Simulation summary

ZrCuSiAs (P4/nmm), dilute Ba solute; r2SCAN (remark: it replaces Zr; with a chemical potential of -2.41 eV for the replaced atom); E_sol relative to the pure solute element: 1.33 eV
SnGe₇ (No. 215), single phosphorus impurity atom; r2SCAN (remark: it replaces Sn; with a chemical potential of 0.0 eV for the replaced atom); E_sol relative to the pure solute element: 0.26 eV
CaMnBi₂ (No. 129), single copper impurity atom; r2SCAN+rVV10 (remark: it replaces Mn; with a chemical potential of -0.15 eV for the replaced atom); E_sol relative to the pure solute element: 0.41 eV
fcc Ir (No. 225), single manganese impurity atom; r2SCAN (remark: it replaces Ir); E_sol relative to the pure solute element: -0.95 eV; solution energy referenced to the solute chemical potential at saturation: 0.20 eV; solute-induced volume change: -0.9 Å³ per solute atom; impurity magnetic moment: 3.5 μB